Computed values

| Compound | Symmetry | Functional | Remark | Result |
|---|---|---|---|---|
| Pt2GeSi | P4/nmm, No. 129 | PET-OMat-S (machine-learned potential) | - | volume of the unit cell 125.9 Å³; number of formula units Z 2 |
| GaAlNAs | R3m, No. 160 | PET-OMat-S (machine-learned potential) | - | cell volume (hexagonal axes, 12 atoms) 197.9 Å³; volume per atom 16.49 Å³ |
| Lu3AlC2F4 | Cm, No. 8 | PET-MAD-S 1.6 (machine-learned potential) | - | unit cell volume (Z = 2) 266.8 Å³; volume per atom 13.34 Å³ |
| La2PdPtGa4Al8 | I4/mmm | rMS-RPBEl | doubtful: the cell isn't fully relaxed | unit cell volume 611.2 Å³; number of formula units Z 2 |
| TaVO4 | Cmmm, No. 65 | CHGNet 0.3.0 (machine-learned potential) | - | volume of the conventional unit cell (12 atoms) 138.6 Å³; volume per atom 11.55 Å³ |
| Na3YbF6 | R-3 | DFT (r2SCAN) | - | unit cell volume (hexagonal axes) 442.5 Å³; number of atoms in the cell 30 |
| scheelite-type BaWO4 | I41/a | PET-OMat-S (machine-learned potential) | - | cell volume V 424.3 Å³; number of formula units Z 4 |
| Cs(NH3)OH | C2/m | r2SCAN+rVV10 | - | unit-cell volume (Z = 4) 346.4 Å³ |
| Ru2Te3 | R-3, No. 148 | DFT (r2SCAN) | - | cell volume V (hexagonal axes) 683.3 Å³; number of atoms in the cell 30; volume per atom 22.78 Å³ |
| δ-RbPbI3 | - | DFT (PBE) | - | unit-cell volume 922.0 Å³; number of atoms in the cell 20 |
| Li2Mg3As3 | I-4m2, No. 119 | DFT (r2SCAN) | - | conventional cell volume 345.8 Å³; number of atoms in the cell 16 |
| LiMgAu2Sn2 | P-4m2, No. 115 | DFT (PBEsol) | - | unit cell volume (Z = 1) 129.0 Å³ |
| V4As2N | Pbam | DFT (r2SCAN) | - | volume of the conventional unit cell 181.4 Å³; number of formula units Z 2; volume per atom 12.96 Å³ |
| CSi7 | Amm2, No. 38 | DFT (r2SCAN) | - | volume of the unit cell 278.7 Å³; number of atoms in the cell 16 |
| BaAg3Ga | I4mm, No. 107 | DFT (PBEsol) | - | cell volume (10 atoms) 231.6 Å³ |
| Ti2TaNi | P4/mmm, No. 123 | MACE-MPA-0 (machine-learned potential) | doubtful: it relaxed to a cell whose proportions differ from the given one's by over 8% | volume of the conventional unit cell (Z = 1) 62.15 Å³; volume per atom 15.54 Å³ |
| YCo2P2 | Fmmm, No. 69 | DFT (r2SCAN) | - | unit cell volume 275.0 Å³; number of formula units Z 4 |
| MgAl2TiO6 | P-3m1, No. 164 | rigid-ion Morse (force field) | - | unit cell volume (10 atoms) 102.3 Å³ |
| In6Ga2Te7S | Amm2, No. 38 | DFT (r2SCAN) | - | cell volume 1002 Å³; number of formula units Z 2 |
| MgSnPAs | Cc, No. 9 | DFT (r2SCAN) | - | cell volume V (16 atoms) 419.9 Å³; volume per atom 26.24 Å³ |
| K2Pb2O3 | I213 | DFT (PBE) | - | conventional cell volume (Z = 4) 642.6 Å³ |
| Mo3Pt5 | Cmmm, No. 65 | hybrid DFT (HSE06) | - | unit cell volume 240.4 Å³; number of atoms in the cell 16; volume per atom 15.02 Å³ |
| TiW6 | R-3m, No. 166 | r2SCAN+D3(BJ)-ATM | - | unit cell volume (hexagonal axes, 21 atoms) 330.3 Å³ |
| Sn2S3Se | R-3m, No. 166 | DFT (LDA) | - | unit cell volume (hexagonal axes) 835.0 Å³; number of formula units Z 6 |